{"compound": "Cu₂CdGeTeSe₃ (20-1) surface", "space_group": "Cm, No. 8", "system": "CdSe₂ termination above Ge, from the bulk band edges", "method": "r2SCAN+rVV10", "surface ionization energy [eV]": 5.29}
{"compound": "YAsS3", "space_group": "Ama2", "method": "r2SCAN+rVV10", "energy of formation [eV per atom]": -1.22}
{"compound": "Y2Ni2Au", "space_group": "Cmmm", "system": "(010) surface, ending in half a plane of Au over Y", "method": "DFT (r2SCAN)", "outer atoms move out from slab middle (Au) [Å]": -0.21}
{"compound": "Pm-3m Mg3NF3(100) on P4/nmm SnO(001)", "method": "r2SCAN+rVV10 with HSE06 band edges", "valence offset (film less substrate) [eV]": -1.90, "conduction offset (film less substrate) [eV]": 3.34}